Simulation summary

r2SCAN gives CoSi (Pnma, #62) a formation energy of -0.41 eV/atom. As measured, CoSi (P213) has a formation enthalpy of -100 kJ/mol (298 K).

HSE06 gives FeSr₂O₂F₂ (I4/mmm, #139) a formation energy of -2.98 eV/atom.

r2SCAN gives Al₃AgSb₂Te₂ (P-4m2, #115) a formation energy of -0.34 eV/atom.

r2SCAN+D4+SOC gives Bi₄S₄Br₂ICl (Fmm2, #42) a formation energy of -0.59 eV/atom.

r2SCAN predicts that Y₄GeS₃ (I4/mmm, #139) has a formation energy of -2.04 eV/atom.

r2SCAN+rVV10 predicts that RbPo (Pbam, #55) has a formation energy of -0.90 eV/atom.

rev-vdW-DF2 predicts that BaSe3 (P-421m) has a formation energy of -1.10 eV/atom.

r2SCAN predicts that InAl4As2Sb3 (Cm) has a formation energy of -0.36 eV/atom.

LDA predicts that PdZrSrTe₃ (P2₁/m, #11) (remark: doubtful: it includes the strain energy of another functional's geometry) has a formation energy of -1.08 eV/atom.

r2SCAN gives SnAu₂Pd₉ (P4/mmm, #123) a formation energy of -0.21 eV/atom.

r2SCAN+SOC predicts that ordered Al₀.₅Ga₁.₅Se₃ (Cm, #8) has a formation energy of -0.77 eV/atom.

r2SCAN+rVV10 predicts that NbNa₃Br₇ (Cm, #8) has a formation energy of -1.37 eV/atom.

r2SCAN gives Au2AgIn (Fm-3m) a formation energy of -0.14 eV/atom.

PBEsol gives Li₂KSb (R3m, #160) a formation energy of -0.54 eV/atom.

r2SCAN predicts that a randomly substituted solid solution of GdAl₀.₆₂₅Sc₀.₃₇₅O₃ (Pnma, #62) has a formation energy of -3.63 eV/atom.

rVV10 gives Nb2AgCl12 (P-1) a formation energy of -1.28 eV/atom.